{"formula": "ScSnN", "sg": "P-6m2, no. 187", "xc": "LDA (VWN)", "mean density of states in a window of roughly ±0.2 eV centred on E_F [states/eV per atom]": 0.279}
{"formula": "InZrCu4", "sg": "F-43m, no. 216", "xc": "GGA-PBEsol", "mean density of states in a window of roughly ±0.2 eV centred on E_F [states/eV per atom]": 0.636, "polycrystalline shear modulus in the Voigt-Reuss-Hill approximation [GPa]": 44.25, "modulus of elasticity (Hill average) [GPa]": 120.4, "elastic stiffness coefficient c11 [GPa]": 173.1, "elastic stiffness coefficient c12 [GPa]": 129.1, "elastic stiffness coefficient c44 [GPa]": 70.43}
{"formula": "HfPd", "sg": "Pmma, no. 51", "xc": "DFT-LDA", "mean density of states in a window of roughly ±0.2 eV centred on E_F [states/eV per atom]": 0.898, "average electron speed at the Fermi level [10⁵ m/s]": 3.917}
{"formula": "ZrNbSn", "sg": "I4/mmm", "case": "+3% biaxial strain in the (110) plane", "xc": "GGA-PBEsol", "mean density of states in a window of roughly ±0.2 eV centred on E_F [states/eV per atom]": 0.600, "elastic strain energy [meV per atom]": 35.61, "average in-plane stress (σ_xx + σ_yy)/2 (tensile > 0) [GPa]": 8.546}